SeTe4Zr [Cmcm, no. 63]
functional: r2SCAN+D4
mass per unit volume: 5.71 g/cm³
formation energy with respect to competing phases: 42 meV per atom

Co6Fe6Sc [Immm, no. 71]
functional: DFT-r2SCAN
mass per unit volume: 7.63 g/cm³
formation energy with respect to competing phases: 125 meV per atom
cohesive energy: 4.75 eV/atom
DOS at the Fermi level: 0.68 per eV per atom

silver ferrite [I-42d, no. 122]
functional: r2SCAN+U
mass per unit volume: 5.86 g/cm³
formation energy with respect to competing phases: 83 meV per atom
experiment: AgFeO2 (delafossite, R-3m): density = 6.39 g/cm³ (single crystal, Berman balance in toluene)

HfPdAu2 [Pmn21]
functional: DFT-r2SCAN
mass per unit volume: 16.46 g/cm³
formation energy with respect to competing phases: 8 meV per atom
cohesive energy: 4.97 eV/atom
DOS at the Fermi level: 0.36 per eV per atom